| compound | symmetry | theory | result |
|---|---|---|---|
| WSi | P2<sub>1</sub>3 | TM | cell volume 114.0 Å³; number of atoms in the cell 8 |
| Al<sub>2</sub>BaP<sub>2</sub> | P6<sub>3</sub>/mmc | r2SCAN+rVV10 | unit cell volume 240.5 Å³; number of formula units Z 2 |
| Pb<sub>2</sub>Zn<sub>2</sub>CaBa | P-3m1 | DFT (PBEsol) | volume of the unit cell 164.8 Å³; number of formula units Z 1 |
| Al<sub>2</sub>MgBa<sub>2</sub>As<sub>4</sub> | C2/m | r2SCAN+rVV10 | cell volume (18 atoms) 456.8 Å³ |